Compound & System & Method & Remark & Result \\
\hline
amorphous AlN & interstitial Ti & HSE06 hybrid DFT & this method missed its lab check in oxides; a learned potential made the glass & SD of vertical charge transition level from E$_{VBM}$ across defect sites (q: +3 → +2) 0.39 eV; SD of vertical charge transition level from E$_{VBM}$ across defect sites (q: +2 → +3) 0.48 eV; SD of vertical charge transition level from E$_{VBM}$ across defect sites (q: +1 → +2) 0.42 eV; SD of vertical charge transition level from E$_{VBM}$ across defect sites (q: 0 → +1) 0.19 eV \\
amorphous Si3N4 & H on N's site & HSE06 hybrid DFT & this method missed its lab check in oxides; a learned potential made the glass; only 3 of 6 sites gave a value & SD of vertical charge transition level from E$_{VBM}$ across defect sites (q: +2 → +1) 0.50 eV \\
amorphous Al2SiO5 & W on Al's site & HSE06 hybrid DFT & this method missed its lab check; a learned potential made the glass; HSE06 spreads holes too much in silica; often inside a band & SD of vertical charge transition level from E$_{VBM}$ across defect sites (q: 0 → -1) 0.20 eV \\
amorphous HfO2 & Bi on Hf's site & HSE06 hybrid DFT & this method missed its lab check; a learned potential made the glass & SD of vertical charge transition level from E$_{VBM}$ across defect sites (q: +1 → 0) 0.09 eV; SD of vertical charge transition level from E$_{VBM}$ across defect sites (q: 0 → +1) 0.25 eV; SD of vertical charge transition level from E$_{VBM}$ across defect sites (q: 0 → -1) 0.18 eV; SD of vertical charge transition level from E$_{VBM}$ across defect sites (q: -1 → 0) 0.11 eV; SD of vertical charge transition level from E$_{VBM}$ across defect sites (q: -2 → -1) 0.48 eV \\